BeCdSnSiP4 [I-4]; PET-OMat-S (machine-learned potential); compression modulus 72 GPa
KFeMo2O8 [P-3], neutral molybdenum vacancy, 36 atoms per supercell; GGA-PBEsol (remark: doubtful: two programs disagree under PBEsol); net spin magnetic moment per cell 15 Bohr magnetons
wurtzite GaN [P63mc], K on Ga's site; HSE; ε(+/0) − Ev 0.83 eV; Ec − ε(+/0) 2.37 eV; ε(0/−) − Ev 1.15 eV; Ec − ε(0/−) 2.05 eV; ε(−/2−) − Ev 1.58 eV; Ec − ε(−/2−) 1.62 eV
BiCrSe2 [P21/m]; r2SCAN+rVV10; N_6s(EF) of Bi in states/(eV·Bi atom) 0.024; N_6p(EF) of Bi in states/(eV·Bi atom) 0.43; N_3d(EF) of Cr in states/(eV·Cr atom) 0.038; N_4p(EF) of Se in states/(eV·Se atom) 0.032
YPd5Te [P4/mmm]; GGA-PBEsol; modulus of rigidity (Hill average) 38.24 GPa; aggregate Young's modulus Y (VRH) 105.1 GPa; C11 172.6 GPa; C12 115.3 GPa; C13 127.9 GPa; C33 163.5 GPa
Na3Sr3GaAs4 [P63mc]; r2SCAN+rVV10; Vzz(Na) 1.06 ×10²¹ V/m²; (Vxx − Vyy)/Vzz at the Na site 0.86; magnitude of the Na quadrupole coupling constant 2.67 MHz; highest pure quadrupole resonance frequency of sodium 1.49 MHz; Vzz(Sr) -2.71 ×10²¹ V/m²; (Vxx − Vyy)/Vzz at the Sr site 0.98
MgCd4Te5 [I-4m2]; r2SCAN and r2SCAN+rVV10; largest linear electro-optic coefficient 5.58 pm/V; largest product of the cubed refractive index and the Pockels coefficient 99.8 pm/V; largest n³r divided by the dielectric constant along the field 10.3 pm/V
(111) L21 Co2MnGa surface, top layer half a plane of Mn, then Co; r²SCAN; work function Φ 4.07 eV